Computed values

When Au2 La3 Pt1 (Immm) is calculated with r²SCAN, the volume is 29 Å³ per atom. We ran r2SCAN+rVV10 on Au1 Ba8 N2 (C2/m) and found that its elastic constant (C11) is 11.8 GPa, its elastic constant (C12) is 7.6 GPa, its elastic constant (C13) is 5.8 GPa, its elastic constant (C22) is 9.4 GPa, its elastic constant (C23) is 6.1 GPa and its elastic constant (C33) is 13.2 GPa. We ran HSE06 on Al1 Ga1 N4 Sc2 (Pm) (3 + 3 superlattice) and found that its calculated band gap is 3.8 eV. As measured, unstrained CdSe (zincblende, F-43m) has a zone-centre TO phonon of 169 cm⁻¹ (300 K). When zinc-blende cadmium selenide (F-43m) (+1.5% uniaxial strain along [110]) is calculated with N12 (remark: without LO-TO splitting), the top optical phonon is 161 cm⁻¹. We ran r²SCAN on Al3 Ge2 Pt1 Sr3 (P-62m) and found that its states at the Fermi level per eV per atom of its element (Sr 4d) is 0.27, its states at the Fermi level per eV per atom of its element (Pt 5d) is 0.13, its states at the Fermi level per eV per atom of its element (Al 3p) is 0.40, its states at the Fermi level per eV per atom of its element (Ge 4s) is 0.007 and its states at the Fermi level per eV per atom of its element (Ge 4p) is 0.42. When a Sb monovacancy (V<sub>Sb</sub>) in alpha-magnesium antimonide (in the growth that favours it most) is calculated with r2SCAN+rVV10 with HSE06 band edges (remark: further charges may be stable), the formation energy with Fermi level at valence band top (charge +1) is 0.99 eV and the formation energy with Fermi level at valence band top (charge 0) is 1.61 eV. We ran r²SCAN on Hf1 Pd5 Sc4 (P4/mmm) and found that its absorption of a small sphere in water (400 to 700 nm) is 31 μm²/μm³ and its absorption of a small sphere in water (700 to 1350 nm) is 6.5 μm²/μm³. When C<sub>10</sub>H<sub>10</sub>O<sub>4</sub>S<sub>2</sub> (P-1) is calculated with HSE06+BSE, the binding energy of the lowest direct exciton is 1.336 eV and the refractive index at 589 nm with excitons is 1.971.